According to mBEEF, Hf2GaC (space group R-3m) has a unit cell volume (hexagonal axes, Z = 3) of 189.1 Å³.
At the GGA-PBEsol level, L12 lanthanum tristannide shows a unit cell volume of 107.9 Å³ and a number of atoms in the cell of 4.
According to r2SCAN+U, Ca2CrSbO6 (space group R3) has a cell volume V (hexagonal axes) of 377.1 Å³ and a number of formula units Z of 3.
At the r2SCAN+rVV10 level, CdGa2GeAs4 (space group I-4) shows a volume of the unit cell (Z = 2) of 379.5 Å³.
At the HSE06 level, SrCa3Mg4 (space group P4/mmm) shows a cell volume V (8 atoms) of 265.2 Å³ and a volume per atom of 33.14 Å³.
According to r²SCAN, InCl3 (space group C2/m) has a unit cell volume of 449.1 Å³, a number of atoms in the cell of 16 and a volume per atom of 28.07 Å³.
According to MACE-MPA-0 (machine-learned potential), Sr2UCoO6 (space group Fm-3m) has a volume of the conventional unit cell (Z = 4) of 574.8 Å³.
At the r²SCAN level, Ba4BiTe2Br (space group I4/mmm) shows a cell volume V of 699.2 Å³ and a number of formula units Z of 2.
At the r²SCAN level, Pb2ZnH6 (space group I4/mmm) shows a unit cell volume of 207.8 Å³ and a number of formula units Z of 2.
At the vdW-DF2 level, TaCu2Ga3 (space group P4/mmm) shows a unit cell volume (6 atoms) of 101.3 Å³.
According to r2SCAN+rVV10, Hf2Ni2GaBi (space group I-42d) has a volume of the unit cell of 433.8 Å³ and a number of formula units Z of 4.
At the MACE-MPA-0 (machine-learned potential) level, Gd2Fe2O3Se2 (space group I4/mmm) shows a unit cell volume (Z = 2) of 308.6 Å³ and a volume per atom of 17.14 Å³.
At the PBE+D3(BJ) level, As2S3 (arsenic trisulfide) (space group C2/m) shows a volume of the unit cell of 409.5 Å³ and a number of atoms in the cell of 20.
At the PET-OMat-S (machine-learned potential) level, MgMnO2 (space group R-3m) (remark: not the ground state) shows a conventional cell volume (hexagonal axes, Z = 3) of 126.7 Å³ and a volume per atom of 10.56 Å³.
At the rev-vdW-DF2 level, Na5Al3F14 (space group P4/mnc) shows a unit cell volume (Z = 2) of 517.4 Å³.
At the SevenNet-0 (machine-learned potential) level, Fe6Ga4Si3Ge5 (space group Amm2) shows a volume of the unit cell of 485.2 Å³ and a number of atoms in the cell of 36.
At the r²SCAN level, TaP2O7 (space group P21) shows a cell volume V of 280.2 Å³ and a number of atoms in the cell of 20.
According to GGA-PBEsol, NiAs-type SnCu (space group P63/mmc) has a unit-cell volume (Z = 2) of 73.29 Å³.
At the LDA level, SrScS2 (space group R-3m) shows a volume of the unit cell (hexagonal axes) of 245.4 Å³, a number of formula units Z of 3 and a volume per atom of 20.45 Å³.
At the GGA-PBEsol level, Ba2SnPbO6 (space group P4/mmm) shows a unit cell volume (Z = 1) of 148.7 Å³.
At the r2SCAN+rVV10 level, CsCu3S2 (space group C2/m) shows a unit cell volume (24 atoms) of 460.0 Å³ and a volume per atom of 19.17 Å³.
At the LDA level, Pb2SnSe3 (space group Immm) shows a unit-cell volume of 330.3 Å³, a number of formula units Z of 2 and a volume per atom of 27.52 Å³.
At the LDA level, MnGe4 (space group Im-3m) shows a unit-cell volume of 172.2 Å³, a number of atoms in the cell of 10 and a volume per atom of 17.22 Å³.
According to PET-MAD-S 1.6 (machine-learned potential), Fr2Li2ZnCuPo4 (space group C222) has a unit cell volume (20 atoms) of 674.3 Å³.